| compound | symmetry | system | method | remark | result | experimental value |
|---|---|---|---|---|---|---|
| amorphous Ni42W35B15P8 | - | - | DFT-r2SCAN | a learned potential made the glass | vibrational entropy at 300 K 3.48 k_B per atom; zero point energy EZP 43.8 meV atom⁻¹ | - |
| PtV2Si2 | P4/mbm, no. 127 | (100)-oriented surface, d_slab = 6.2 Å | PBEsol+DMFT | - | electronic heat capacity coefficient 11.115 mJ/(mol K²) | - |
| monazite-type CaSO4 | P21/c | - | DFT-r2SCAN | - | Cv(50 K) 16.8 J/(mol K); Cv(100 K) 46.2 J/(mol K); Cv(200 K) 78.6 J/(mol K); Cv(298 K) 98.4 J/(mol K); Cv(600 K) 128.4 J/(mol K); Cv(1000 K) 141.0 J/(mol K) | CaSO4 (anhydrite (insoluble), Cmcm): heat capacity = 23.82 cal/(mol K) (298 K) |
| RbV4S8 | C2/m | - | DFT-r2SCAN | - | hull distance 0.0 meV atom⁻¹; cohesion energy 4.50 eV atom⁻¹; density of states at the Fermi level 0.03 per eV per atom; bare linear specific-heat coefficient γb 0.9 mJ/(mol K²); mass density 2.84 g/cm3 | - |
| Ga2PdIrSr | P4/nmm, no. 129 | - | DFT-r2SCAN | - | hull distance 33 meV atom⁻¹; cohesion energy 4.43 eV atom⁻¹; density of states at the Fermi level 0.41 per eV per atom; bare linear specific-heat coefficient γb 4.80 mJ/(mol K²); mass density 8.96 g/cm3; ΔEf with SOC -0.676 eV atom⁻¹ | - |
| Pt2Pd9Sb | P4/mmm, no. 123 | - | DFT-r2SCAN | - | hull distance 25 meV atom⁻¹; cohesion energy 4.38 eV atom⁻¹; density of states at the Fermi level 0.99 per eV per atom; bare linear specific-heat coefficient γb 28.1 mJ/(mol K²); mass density 13.23 g/cm3; ΔEf with SOC -0.150 eV atom⁻¹ | - |
| Ga2La5Te | I4/mcm, no. 140 | - | DFT-r2SCAN | - | hull distance 36 meV atom⁻¹; cohesion energy 4.26 eV atom⁻¹; density of states at the Fermi level 0.89 per eV per atom; bare linear specific-heat coefficient γb 16.80 mJ/(mol K²); mass density 6.41 g/cm3; ΔEf with SOC -0.804 eV atom⁻¹ | - |
| MgLiBN2 | I-4m2, no. 119 | - | a learned potential, harmonic, at constant volume, without any electrons' part, on a structure that the potential relaxed and DFT didn't | - | constant-volume heat capacity CV at 298 K (MLIP, harmonic approximation) 80.0 J/(mol K) | - |
| NiY6Ge2 | P-62m, no. 189 | - | PBEsol+DMFT | - | electronic heat capacity coefficient 27.729 mJ/(mol K²) | - |
| MoTiSSe3 | P3m1, no. 156 | +0.8% (0001) biaxial strain | PBEsol+DMFT | - | electronic heat capacity coefficient 3.330 mJ/(mol K²) | - |
| AgMg2Ca3 | P4/mmm, no. 123 | - | DFT-r2SCAN | - | hull distance 45 meV atom⁻¹; cohesion energy 2.23 eV atom⁻¹; density of states at the Fermi level 0.80 per eV per atom; bare linear specific-heat coefficient γb 11.28 mJ/(mol K²); mass density 2.63 g/cm3 | - |
| MnIr3 | P63/mmc | - | PBEsol+DMFT | not the ground state | electronic heat capacity coefficient 22.028 mJ/(mol K²) | - |